We ran r2SCAN on Ba2LaO3 (space group Immm) and found that its average Ba vibrational frequency ωav is 103 1/cm, its average La vibrational frequency ωav is 115 1/cm and its average O vibrational frequency ωav is 256 1/cm.
When Ca2NiTeO6 (space group P21/c) is calculated with r²SCAN+U, the average Ca vibrational frequency ωav is 220 1/cm, the average Ni vibrational frequency ωav is 209 1/cm, the average Te vibrational frequency ωav is 265 1/cm and the average O vibrational frequency ωav is 436 1/cm.
When Na2CdTeS (space group P3m1) is calculated with r²SCAN+rVV10, the average Na vibrational frequency ωav is 156 1/cm, the average Cd vibrational frequency ωav is 95 1/cm, the average Te vibrational frequency ωav is 94 1/cm and the average S vibrational frequency ωav is 202 1/cm.
When chalcopyrite-type ZnSiP2 is calculated with r2SCAN, the average Zn vibrational frequency ωav is 156 1/cm, the average Si vibrational frequency ωav is 359 1/cm and the average P vibrational frequency ωav is 320 1/cm.
We ran r²SCAN+rVV10 on Zn3Al2Te6 (space group R3) and found that its average Zn vibrational frequency ωav is 137 1/cm, its average Al vibrational frequency ωav is 279 1/cm and its average Te vibrational frequency ωav is 109 1/cm.
We ran r2SCAN on Fr2TlF3 (space group Cmcm) and found that its average Fr vibrational frequency ωav is 46 1/cm, its average Tl vibrational frequency ωav is 62 1/cm and its average F vibrational frequency ωav is 150 1/cm.
We ran r2SCAN on La3Y2Ga3O12 (space group Ia-3d) and found that its average La vibrational frequency ωav is 136 1/cm, its average Y vibrational frequency ωav is 203 1/cm, its average Ga vibrational frequency ωav is 244 1/cm and its average O vibrational frequency ωav is 408 1/cm.
When Cs3RhO3 (space group Cmcm) is calculated with r²SCAN+rVV10, the average Cs vibrational frequency ωav is 67 1/cm, the average Rh vibrational frequency ωav is 186 1/cm and the average O vibrational frequency ωav is 340 1/cm.
When Mg6Sn2Si (space group Immm) is calculated with r2SCAN, the first moment of the normalized phonon density of states is 186 1/cm, the Debye temperature θD from the average phonon frequency is 357 K, the largest phonon DOS gap is 0 1/cm, the vibrational zero-point energy is 34.6 meV per atom and the specific heat cv at 298 K is 0.507 kJ/(kg K).
When Ba3Sb2 (space group P-3m1) is calculated with r²SCAN+rVV10, the average Ba vibrational frequency ωav is 71 1/cm and the average Sb vibrational frequency ωav is 87 1/cm.
We ran r²SCAN+rVV10 on Cu2Ga2Te3S (space group C2) and found that its average Cu vibrational frequency ωav is 126 1/cm, its average Ga vibrational frequency ωav is 166 1/cm, its average Te vibrational frequency ωav is 122 1/cm and its average S vibrational frequency ωav is 267 1/cm.
When CsTmZnTe3 (space group Cmcm) is calculated with r²SCAN+rVV10, the average Cs vibrational frequency ωav is 55 1/cm, the average Tm vibrational frequency ωav is 91 1/cm, the average Zn vibrational frequency ωav is 129 1/cm and the average Te vibrational frequency ωav is 101 1/cm.
We ran r2SCAN on Ca3GeO4Cl2 (space group Pnma) and found that its average Ca vibrational frequency ωav is 200 1/cm, its average Ge vibrational frequency ωav is 297 1/cm, its average O vibrational frequency ωav is 431 1/cm and its average Cl vibrational frequency ωav is 147 1/cm.
When AgGaTeSe (space group I212121) is calculated with r²SCAN+rVV10, the average Ag vibrational frequency ωav is 76 1/cm, the average Ga vibrational frequency ωav is 167 1/cm, the average Te vibrational frequency ωav is 116 1/cm and the average Se vibrational frequency ωav is 148 1/cm.
We ran r²SCAN+rVV10 on TlAgThSe3 (space group Cmcm) and found that its average Tl vibrational frequency ωav is 36 1/cm, its average Ag vibrational frequency ωav is 87 1/cm, its average Th vibrational frequency ωav is 96 1/cm and its average Se vibrational frequency ωav is 133 1/cm.
When MnTi(BO3)2 (space group R-3) is calculated with r²SCAN+U, the average Mn vibrational frequency ωav is 178 1/cm, the average Ti vibrational frequency ωav is 309 1/cm, the average B vibrational frequency ωav is 884 1/cm and the average O vibrational frequency ωav is 511 1/cm.
We ran r2SCAN on Mn2CoGa (space group Imm2) and found that its average Mn vibrational frequency ωav is 201 1/cm, its average Co vibrational frequency ωav is 191 1/cm and its average Ga vibrational frequency ωav is 171 1/cm.
When SnSO4 (space group Pnma) is calculated with r²SCAN+rVV10, the average Sn vibrational frequency ωav is 101 1/cm, the average S vibrational frequency ωav is 669 1/cm and the average O vibrational frequency ωav is 490 1/cm.
We ran r2SCAN on Sr4RuO6 (space group R-3c) and found that its average Sr vibrational frequency ωav is 146 1/cm, its average Ru vibrational frequency ωav is 248 1/cm and its average O vibrational frequency ωav is 365 1/cm.
When In2AsP (space group I-42d) is calculated with r²SCAN+rVV10, the average In vibrational frequency ωav is 121 1/cm, the average As vibrational frequency ωav is 176 1/cm and the average P vibrational frequency ωav is 289 1/cm.
When Gd3BiO3 (space group C2/m) is calculated with r2SCAN, the average Gd vibrational frequency ωav is 121 1/cm, the average Bi vibrational frequency ωav is 80 1/cm and the average O vibrational frequency ωav is 360 1/cm.
When Bi2ZnFeO6 (space group R3) is calculated with r²SCAN+U, the average Bi vibrational frequency ωav is 105 1/cm, the average Zn vibrational frequency ωav is 164 1/cm, the average Fe vibrational frequency ωav is 241 1/cm and the average O vibrational frequency ωav is 356 1/cm.
When Y5ScN6 (space group C2/m) is calculated with r2SCAN, the average Y vibrational frequency ωav is 192 1/cm, the average Sc vibrational frequency ωav is 224 1/cm and the average N vibrational frequency ωav is 411 1/cm.
When Ba2CaCr2O6 (space group I4/mmm) is calculated with r²SCAN+U, the average Ba vibrational frequency ωav is 117 1/cm, the average Ca vibrational frequency ωav is 211 1/cm, the average Cr vibrational frequency ωav is 298 1/cm and the average O vibrational frequency ωav is 371 1/cm.
When defect chalcopyrite ZnIn2Te4 is calculated with r²SCAN+rVV10, the average Zn vibrational frequency ωav is 134 1/cm, the average In vibrational frequency ωav is 117 1/cm and the average Te vibrational frequency ωav is 104 1/cm.
We ran r2SCAN on chlorosodalite (Na4Al3Si3O12Cl) and found that its average Na vibrational frequency ωav is 178 1/cm, its average Al vibrational frequency ωav is 497 1/cm, its average Si vibrational frequency ωav is 603 1/cm, its average O vibrational frequency ωav is 513 1/cm and its average Cl vibrational frequency ωav is 122 1/cm.
When C14H12Co3N2O12 (space group P-1) is calculated with r²SCAN+rVV10, the average N vibrational frequency ωav is 735 1/cm, the average H vibrational frequency ωav is 1688 1/cm, the average Co vibrational frequency ωav is 200 1/cm, the average C vibrational frequency ωav is 908 1/cm and the average O vibrational frequency ωav is 474 1/cm.
When Gd(SeO3)Cl (space group Pnma) is calculated with r2SCAN, the average Gd vibrational frequency ωav is 129 1/cm, the average Se vibrational frequency ωav is 256 1/cm, the average Cl vibrational frequency ωav is 138 1/cm and the average O vibrational frequency ωav is 419 1/cm.
We ran r2SCAN on Ba3Al4O9 (space group P-1) and found that its average Ba vibrational frequency ωav is 101 1/cm, its average Al vibrational frequency ωav is 480 1/cm and its average O vibrational frequency ωav is 443 1/cm.
When BaMnPtO6 (space group P312) is calculated with r2SCAN, the average Ba vibrational frequency ωav is 89 1/cm, the average Mn vibrational frequency ωav is 320 1/cm, the average Pt vibrational frequency ωav is 195 1/cm and the average O vibrational frequency ωav is 439 1/cm.
When VSbO5 (space group C2/c) is calculated with r2SCAN, the average V vibrational frequency ωav is 430 1/cm, the average Sb vibrational frequency ωav is 229 1/cm and the average O vibrational frequency ωav is 450 1/cm.
When Sr2AlO4 (space group I4/mmm) is calculated with r2SCAN, the average Sr vibrational frequency ωav is 141 1/cm, the average Al vibrational frequency ωav is 356 1/cm and the average O vibrational frequency ωav is 369 1/cm.